Computed values

Within strained cells' levels (r2SCAN, without spin-orbit coupling), chalcopyrite ZnSnP2 [I-42d] is found to have a hole deformation potential of 1.9 eV.